Cd<sub>4</sub>Se<sub>5</sub>Sn<sub>4</sub>Te<sub>3</sub> [Cmm2] by rev-vdW-DF2 -> unit cell volume 985.9 Å³, number of atoms in the cell 32
hexagonal GeSb<sub>4</sub>Te<sub>7</sub> by r2SCAN+rVV10 -> unit cell volume 382.1 Å³, number of formula units Z 1
PbSe [R3m] by N12 -> volume of the unit cell (hexagonal axes) 637.8 Å³, number of atoms in the cell 18
Cu<sub>4</sub>DyMg [F-43m] by r2SCAN meta-GGA -> volume of the unit cell 365.3 Å³, number of formula units Z 4, volume per atom 15.22 Å³
AgCl<sub>5</sub>LiY [C2/c] by r2SCAN+rVV10 -> cell volume V (32 atoms) 796.2 Å³
CsCl-type CsI [Pm-3m] by DFT-LDA -> unit cell volume (Z = 1) 84.92 Å³
Li2CdSiSe4 [Pmn21] by DFT (PBEsol) -> cell volume (16 atoms) 378.6 Å³
Zr2TaNbN4 [Pmm2] by r2SCAN meta-GGA -> cell volume 90.40 Å³, number of formula units Z 1
In2Al6As5N3 [Pm] by PET-MAD-S 1.6 (machine-learned potential) -> unit cell volume 293.0 Å³, number of formula units Z 1
InPb2 [I4/mmm] by DFT-LDA -> cell volume V (6 atoms) 166.8 Å³, volume per atom 27.80 Å³
Bi<sub>2</sub>OSr<sub>4</sub> [P2<sub>1</sub>/c] by r2SCAN+rVV10 -> cell volume V 929.9 Å³, number of formula units Z 4
Pd<sub>6</sub>PtTa [I4/mmm] by r2SCAN meta-GGA -> unit cell volume 242.6 Å³, number of atoms in the cell 16, volume per atom 15.16 Å³
GaNbRhRu [P4mm] by r2SCAN meta-GGA -> volume of the unit cell 58.64 Å³, number of atoms in the cell 4
AlGe<sub>3</sub>Mo<sub>2</sub> [P4mm] by r2SCAN meta-GGA -> volume of the conventional unit cell (6 atoms) 90.00 Å³, volume per atom 15.00 Å³
CdHg<sub>2</sub>Se<sub>5</sub>Zn<sub>2</sub> [I-4m2] by r2SCAN meta-GGA -> unit cell volume 530.2 Å³, number of formula units Z 2
CrMoO<sub>6</sub> [Cmmm] by DFT (PBE) -> unit-cell volume (Z = 6) 675.9 Å³